Formula, Symmetry, expt., Method, Band-edge frequency ratio f_upper/f_lower of the first phononic bandgap calculated with r2SCAN (1 if no gap exists), E_ZPE (r2SCAN) [meV per atom], r²SCAN-calculated S_vib at 298 K [J/(mol K)]
ScPtAl, P-62m, -, "r2SCAN, harmonic", 1.29, 33.4, 98.4
K4O4Th, "P-1, triclinic", -, "r2SCAN, harmonic", 1.36, 36.8, 300.6
Ag3Mg2, "I4/mmm, tetragonal", -, "r2SCAN+rVV10, harmonic", 1.54, 26.9, 192.5
PtRb2Te2, "Immm, orthorhombic", -, "r2SCAN+rVV10, harmonic", 1, 17.4, 241.0
Ba2O7Ta2, "Cmcm, orthorhombic", -, "r2SCAN, harmonic", 1.04, 59.3, 258
Ag2GaInSe2Te2, "C2, monoclinic", -, "r2SCAN+rVV10, harmonic", 1.05, 22.1, 357.6
BaO5Ti2, "Cmce, orthorhombic", -, "r2SCAN, harmonic", 1, 64.7, 168.0
BaC2, "R-3m, rhombohedral", BaC2 (I4/mmm): standard entropy 87.9 J/(mol K) (298.15 K), "r2SCAN, harmonic", 1.18, 67.8, 90.9